Computed values

crystal  symmetry  case  method  remark  result
ordered In0.875Al0.125As  F-43m  indium-site magnesium (Mg_{In}), 24g site at (0.0, 0.25, 0.25), under growth conditions most favorable to the defect  r2SCAN+rVV10 with HSE06 band edges  -  formation energy with Fermi level at valence band top (charge 0) 0.83 eV; formation energy with Fermi level at valence band top (charge -1) 0.87 eV
SnCu4P10  R3m  copper-site vacancy (V_{Cu}), Wyckoff position 9b at (0.16, 0.84, 0.21), most favourable chemical potential limit for the defect  r2SCAN with HSE06 band edges  -  formation energy with Fermi level at valence band top (charge 0) 1.40 eV; formation energy with Fermi level at valence band top (charge -1) 1.42 eV
HgAg2GeS4  I-42m  sulfur-site vacancy (V_{S}), at the allowed chemical potentials that minimize its formation energy  r2SCAN with HSE06 band edges  -  formation energy with Fermi level at valence band top (charge +2) 0.14 eV; formation energy with Fermi level at valence band top (charge +1) 1.13 eV; formation energy with Fermi level at valence band top (charge 0) 1.32 eV
luzonite-type In0.25Ga0.75N  -  gallium self-interstitial (Ga_{i}), μi fixed by the host's decomposition phases  r2SCAN with HSE06 band edges  further charges may be stable  formation energy with Fermi level at valence band top (charge +2) 2.24 eV; formation energy with Fermi level at valence band top (charge +1) 4.32 eV; formation energy with Fermi level at valence band top (charge 0) 6.45 eV
ordered Hg0.25Zn0.75Te  Pmn21  mercury-site lithium (Li_{Hg}), at the allowed chemical potentials that minimize its formation energy  r2SCAN+rVV10 with HSE06 band edges  -  formation energy with Fermi level at valence band top (charge 0) 0.66 eV; formation energy with Fermi level at valence band top (charge -1) 0.70 eV
perovskite MgKF3  -  magnesium-site scandium (Sc_{Mg}), at the allowed chemical potentials that minimize its formation energy  r2SCAN with HSE06 band edges  -  formation energy with Fermi level at valence band top (charge +1) -6.66 eV; formation energy with Fermi level at valence band top (charge 0) 1.37 eV; formation energy with Fermi level at valence band top (charge -1) 11.69 eV
SnCa6O8  Fm-3m  oxygen-site vacancy (V_{O}), Wyckoff 24e, fractional coordinates (0.22, 0, 0), defect formation energy minimized over allowed chemical potentials  r2SCAN with HSE06 band edges  further charges may be stable  formation energy with Fermi level at valence band top (charge +2) -3.16 eV; formation energy with Fermi level at valence band top (charge +1) -0.70 eV; formation energy with Fermi level at valence band top (charge 0) 2.22 eV
tilasite (CaMgAsO4F)  -  oxygen-site nitrogen (N_{O}), 8f position, fractional coordinates 0.11, 0.22, 0.62, synthesis conditions most favouring the defect  r2SCAN with HSE06 band edges  -  formation energy with Fermi level at valence band top (charge 0) 3.59 eV; formation energy with Fermi level at valence band top (charge -1) 6.51 eV
ordered ZnSe0.25S0.75  P-43m  selenium-site fluorine (F_{Se}), at the allowed chemical potentials that minimize its formation energy  r2SCAN with HSE06 band edges  -  formation energy with Fermi level at valence band top (charge +1) -0.51 eV; formation energy with Fermi level at valence band top (charge -1) 4.17 eV
CuAu-ordered AlCuS2  -  sulfur self-interstitial (S_{i}), at the allowed chemical potentials that minimize its formation energy  r2SCAN with HSE06 band edges  further charges may be stable  formation energy with Fermi level at valence band top (charge 0) 2.56 eV; formation energy with Fermi level at valence band top (charge -1) 4.69 eV; formation energy with Fermi level at valence band top (charge -2) 6.66 eV
3R-CuLaO2  -  oxygen-site nitrogen (N_{O}), at the allowed chemical potentials that minimize its formation energy  r2SCAN with HSE06 band edges  -  formation energy with Fermi level at valence band top (charge 0) 3.94 eV; formation energy with Fermi level at valence band top (charge -1) 5.64 eV
BaZr(BO3)2  R-3  interstitial O, in the growth that favours it most  r2SCAN with HSE06 band edges  further charges may be stable  formation energy with Fermi level at valence band top (charge +1) 2.66 eV; formation energy with Fermi level at valence band top (charge 0) 2.63 eV; formation energy with Fermi level at valence band top (charge -1) 4.80 eV; formation energy with Fermi level at valence band top (charge -2) 6.79 eV
BeAg2GeSe4  I-4  silver-site vacancy (V_{Ag}), Wyckoff 2a (0, 0, 0), at the chemical potential limit that most favors the defect  r2SCAN with HSE06 band edges  -  formation energy with Fermi level at valence band top (charge 0) 0.84 eV; formation energy with Fermi level at valence band top (charge -1) 0.90 eV
In2BaO4  P21/m  indium self-interstitial (In_{i}), at the allowed chemical potentials that minimize its formation energy  r2SCAN with HSE06 band edges  further charges may be stable  formation energy with Fermi level at valence band top (charge +3) -4.44 eV
AgBaP3O9  P212121  oxygen-site nitrogen (N_{O}), Wyckoff 4a (0.08, 0.4, 0.77), at the chemical potential limit that most favors the defect  r2SCAN with HSE06 band edges  further charges may be stable  formation energy with Fermi level at valence band top (charge -1) 4.21 eV
Cu2HgSiTeS3  Cm  S on Te's site, in the growth that favours it most  r2SCAN with HSE06 band edges  Its formation energy is below zero at every Fermi level, so either the crystal takes up this defect in bulk, or a competing phase that would limit it isn't listed  formation energy with Fermi level at valence band top (charge 0) -0.16 eV